* SrNi2In in R3m: r2SCAN meta-GGA ħω_p 3.39 eV, Fermi velocity vF (rms) 4.14 ×10⁵ m/s, λ × ρ0 21.6 ×10⁻¹⁶ Ω m², lowest plasma frequency ωp 2.26 eV, maximum plasma frequency 3.83 eV, ρλ product along the best axis 17.9 ×10⁻¹⁶ Ω m²
* Ba3Ru4Ga4 in I-43m: r2SCAN meta-GGA ħω_p 1.17 eV, Fermi velocity vF (rms) 2.21 ×10⁵ m/s, λ × ρ0 86.8 ×10⁻¹⁶ Ω m²